* HfPt2B2 (I4/mmm): r2SCAN cell volume V (10 atoms) 125.4 Å³
* CdMgO2 (R-3m): MACE-MPA-0 (machine-learned potential) cell volume (hexagonal axes) 138.9 Å³, number of atoms in the cell 12, volume per atom 11.58 Å³